Simulation summary

r2SCAN+rVV10 predicts that Cl6GeSc4 in Pbam has a distance between the nearest scandium and germanium atoms of 2.54 Å and a distance between the nearest scandium and chlorine atoms of 2.59 Å. r²SCAN predicts that Gd9NbO28Ti6 in P1 (remark: the magnetic order is undecided) has a magnetic moment of 0.16 μB per atom. r2SCAN+rVV10 gives Bi4La3Pt3 in I-43d a V/N of 26.3 Å³/atom. r²SCAN predicts that Bi2GeMnS6 in R3 has a Bi 6s PDOS per atom integrated over occupied states of 2.0, a bismuth 6s band centre (filled states only, valence band top at zero) of -10.31 eV, a Bi 6p PDOS per atom integrated over occupied states of 2.1, a Mn 3d PDOS per atom integrated over occupied states of 5.3, a manganese 3d band centre (filled states only, valence band top at zero) of -2.92 eV and a Ge 4s PDOS per atom integrated over occupied states of 1.3. r²SCAN predicts that Ag2F8Pt in C2/m has a ΔEf of -1.40 eV atom⁻¹. r2SCAN+rVV10 with HSE06 band edges predicts that a Sb antisite on the Ga site in wurtzite gallium(III) antimonide (remark: further charges may be stable) has a number of unpaired electrons (q = +2) of 0.00, a number of unpaired electrons (q = +1) of 1 and a number of unpaired electrons (q = 0) of 0.00. r²SCAN predicts that MgNi5Sc in R-3m has a V/N of 12.8 Å³/atom. r2SCAN and HSE06 predicts that BiO7Sr4 in P21 has a position of the strongest infrared absorption band of 305 cm⁻¹, an IR intensity of the most intense mode of 926 km/mol, a combined IR intensity of all vibrational modes of 6924 km/mol and a highest LO frequency of the IR-active modes of 640 cm⁻¹.